{"compound": "La3N2S", "space_group": "C2/m, monoclinic", "method": "vdW-DF3-opt1", "unit cell volume [Å³]": 243.4, "number of atoms in the cell": 12, "volume per atom [Å³]": 20.28}
{"compound": "RuPd2NiSi4", "space_group": "Pm, monoclinic", "method": "GGA-PBEsol", "volume of the conventional unit cell (16 atoms) [Å³]": 215.8, "volume per atom [Å³]": 13.49}
{"compound": "NiCu2Al", "space_group": "F-43m, cubic", "method": "r²SCAN", "volume of the unit cell [Å³]": 186.4, "number of formula units Z": 4}
{"compound": "fcc Pd", "method": "PET-OMat-S (machine-learned potential)", "conventional cell volume [Å³]": 61.31, "number of atoms in the cell": 4}